Calculated properties

r2SCAN+rVV10 run on triclinic C₁₆H₈F₃NS₃ [No. 2] finished: formation enthalpy = -0.17 eV per atom
r2SCAN+rVV10 run on trigonal As4 Ba3 Cu2 Zn2 [No. 164] finished: absorption cross section per unit volume of a small sphere in water from 400 to 700 nm = 11 μm²/μm³, absorption cross section per unit volume of a small sphere in water from 700 to 1350 nm = 0.96 μm²/μm³
r2SCAN meta-GGA run on cubic Hf1 Ni1 Pd1 Sn1 [No. 216] finished: intensity reflection coefficient at 450 nm = 43 %, intensity reflection coefficient at 550 nm = 44 %, intensity reflection coefficient at 633 nm = 51 %, intensity reflection coefficient at 650 nm = 50 %
r2SCAN meta-GGA run on orthorhombic Ga3 Ir1 La2 [No. 69] finished: average Bader volume of La = 22.8 Å^3, average Bader volume of Ir = 28.3 Å^3, average Bader volume of Ga = 21.9 Å^3
r2SCAN+rVV10 run on orthorhombic At1 Cs3 O4 [No. 44] finished: average net Bader charge per Cs atom = 0.84 e, average net Bader charge per At atom = 2.39 e, average net Bader charge per O atom = -1.23 e
r2SCAN meta-GGA run on monoclinic C1 Ca1 K3 O7 P1 [No. 11] finished: ΔE_hull = 0.0 meV per atom, crystal binding energy relative to isolated atoms = 5.17 eV per atom, D_calc = 2.60 g/cc
RPA+ on HSE06's orbitals run on ordered zinc-blende In₀.₅Ga₀.₅As, Feᵢ diffusion, q=+1, unpaired electrons: 3 (remark: The search reached its limit of time before it had tried every likely hop, so a lower path is likelier than usual; The program warned of gap_may_close) finished: (0 0 1) in-plane migration barrier = 0.36 eV
r2SCAN meta-GGA run on CaMgZn [Pbcm] finished: intensity reflection coefficient at 450 nm = 74 %, intensity reflection coefficient at 550 nm = 76 %, intensity reflection coefficient at 633 nm = 75 %, intensity reflection coefficient at 650 nm = 76 %